DFT results

According to r2SCAN+rVV10 with HSE06 band edges, P213 CoSi(111) on P-3m1 SrZn2P2(0001) (remark: this method failed a lab check: a barrier's change between two metals on one substrate) has a Φ_Bn of 0.725 eV and a Φ_Bp of 0.720 eV.